Simulation summary

Crystal	Symmetry	Theory	Ratio of absorption cross-section to particle volume for a small sphere suspended in water at wavelengths of 400 to 700 nm [μm²/μm³]	Ratio of absorption cross-section to particle volume for a small sphere suspended in water at wavelengths of 700 to 1350 nm [μm²/μm³]
monoclinic Sr<sub>3</sub>Ni<sub>2</sub>Sn<sub>3</sub>	C2/m, No. 12	r²SCAN	28	7.2
rhombohedral MgPt<sub>6</sub>Ga<sub>8</sub>	R-3, No. 148	r²SCAN	14	8.2
HfMoIr6	P4/mmm	r²SCAN	7.4	2.7
orthorhombic Sc<sub>2</sub>Rh<sub>3</sub>Pt<sub>3</sub>	Pmmm, No. 47	r²SCAN	11	3.7